Simulation summary

When rutile GeO2 (space group P42/mnm) is calculated with DFT-PBEsol, the volume of the unit cell (Z = 2) is 56.55 Å³.
We ran DFT-r2SCAN on ZrHf₃C₄ (space group R3̄m, rhombohedral) and found that its cell volume V (hexagonal axes) is 302.3 Å³ and its number of formula units Z is 3.
When ordered Ge₀.₂₅Sn₀.₇₅O₂ (space group C2/m, monoclinic) is calculated with DFT-PBE, the unit cell volume (24 atoms) is 284.7 Å³.
We ran DFT-r2SCAN on Cu₃Se₂S (space group Cmcm, orthorhombic) and found that its volume of the unit cell (Z = 4) is 444.2 Å³.
We ran r²SCAN+rVV10 on LaNiAs2 (space group I-4m2) and found that its unit cell volume (8 atoms) is 162.2 Å³ and its volume per atom is 20.28 Å³.
When InAlN₂ (space group P3m1, trigonal) is calculated with DFT-PBE, the cell volume V is 212.2 Å³ and the number of formula units Z is 4.
We ran MACE-MPA-0 (machine-learned potential) on CoCuAl₂ (space group P4mm, tetragonal) and found that its volume of the unit cell is 51.22 Å³ and its number of atoms in the cell is 4.
When Zr2VSi2 (space group P4/mbm) is calculated with DFT-r2SCAN, the unit cell volume is 169.4 Å³, the number of atoms in the cell is 10 and the volume per atom is 16.94 Å³.
We ran DFT-PBEsol on K₂MgZnSTe₂ (space group Cm, monoclinic) and found that its volume of the conventional unit cell is 421.0 Å³, its number of formula units Z is 2 and its volume per atom is 30.07 Å³.
We ran DFT-r2SCAN on LiAgGa2 (space group Fm-3m) and found that its cell volume V is 256.3 Å³ and its number of formula units Z is 4.
When SnSb (space group F-43m) is calculated with DFT-PBEsol, the unit-cell volume is 307.0 Å³ and the number of atoms in the cell is 8.
When YSc3Al2N6 (space group Pm) is calculated with PET-MAD-S 1.6 (machine-learned potential), the cell volume V (12 atoms) is 138.8 Å³ and the volume per atom is 11.56 Å³.
We ran MACE-MPA-0 (machine-learned potential) on CuO (space group P4₂/mmc, tetragonal) and found that its conventional cell volume is 44.76 Å³ and its number of atoms in the cell is 4.
When NiCu₂Al (space group P4/mmm, tetragonal) is calculated with PET-OMAD-S (machine-learned potential), the cell volume V (Z = 1) is 46.20 Å³ and the volume per atom is 11.55 Å³.
When 2H-Si₀.₅Ge₀.₅ is calculated with DFT-PBE, the volume of the unit cell is 87.53 Å³, the number of atoms in the cell is 4 and the volume per atom is 21.88 Å³.
When A15 Ti₃Ir (space group Pm3̄n, cubic) is calculated with DFT-r2SCAN, the volume of the conventional unit cell (Z = 2) is 126.0 Å³.